Calculated properties

RPBE gives Ge$_3$O$_8$Si (Cmmm, No. 65) a unit-cell volume of 229.1 Å³, a number of formula units Z of 2 and a volume per atom of 9.547 Å³. HSE predicts that F$_3$LiNa$_2$O$_3$W (R3, No. 146) has a unit cell volume (hexagonal axes) of 378.0 Å³ and a number of formula units Z of 3. GGA-PBEsol gives NiPtSi (P4/nmm, No. 129) a conventional cell volume (6 atoms) of 75.18 Å³ and a volume per atom of 12.53 Å³. GGA-PBE predicts that tetragonal O$_3$PbTi has a cell volume of 70.27 Å³, a number of atoms in the cell of 5 and a volume per atom of 14.05 Å³.